{"compound": "monoclinic Pt2CaSb2", "space_group": "P2_1/m", "method": "r2SCAN meta-GGA", "cell volume V [Å³]": 227.4, "number of formula units Z": 2, "volume per atom [Å³]": 22.74}
{"compound": "orthorhombic Bi2ZrCs2", "space_group": "Ibam", "method": "r2SCAN meta-GGA", "volume of the unit cell [Å³]": 1002, "number of atoms in the cell": 20}
{"compound": "1T-TiS2", "space_group": "P-3m1", "method": "GFN1-xTB (tight binding)", "remark": "doubtful: it relaxed to a cell whose proportions differ from the given one's by over 8%", "cell volume [Å³]": 51.95, "number of formula units Z": 1}
{"compound": "rhombohedral ordered ZnS0.75Te0.25", "space_group": "R3m", "method": "Stillinger-Weber (force field)", "cell volume V (hexagonal axes) [Å³]": 532.7, "number of atoms in the cell": 24}
{"compound": "Rb2PdICl3", "space_group": "Amm2", "method": "r²SCAN+rVV10", "conventional cell volume (14 atoms) [Å³]": 468.7}
{"compound": "hexagonal Zn3Y5", "space_group": "P6_3/mcm", "method": "SevenNet-0 (machine-learned potential)", "unit cell volume [Å³]": 421.1, "number of formula units Z": 2}
{"compound": "HfNiPd", "space_group": "Amm2", "method": "r2SCAN meta-GGA", "unit-cell volume [Å³]": 184.1, "number of formula units Z": 4}
{"compound": "tetragonal Al3As2Sb", "space_group": "I-4m2", "method": "PBE+D3(BJ)", "conventional cell volume [Å³]": 297.1, "number of atoms in the cell": 12, "volume per atom [Å³]": 24.76}
{"compound": "trigonal SbBr3", "space_group": "P31c", "method": "r²SCAN+D3", "unit cell volume (16 atoms) [Å³]": 576.6}
{"compound": "orthorhombic Zn3HgSeTe3", "space_group": "Pmm2", "method": "PET-OMat-S (machine-learned potential)", "cell volume [Å³]": 236.8, "number of formula units Z": 1, "volume per atom [Å³]": 29.61}
{"compound": "NbMo2Al", "space_group": "Ama2", "method": "r²SCAN+rVV10", "unit cell volume (16 atoms) [Å³]": 252.0}
{"compound": "HfScGe2Sb2", "space_group": "Imma", "method": "PET-OMAD-S (machine-learned potential)", "volume of the unit cell (24 atoms) [Å³]": 491.1}